Simulation summary

* Tl3VS4 (space group I-43m): HSE06 volume of the conventional unit cell 445.8 Å³, number of formula units Z 2
* trigonal Ge$_{3}$SiSn$_{4}$ (space group P3m1): LDA volume of the conventional unit cell 215.3 Å³, number of atoms in the cell 8, volume per atom 26.91 Å³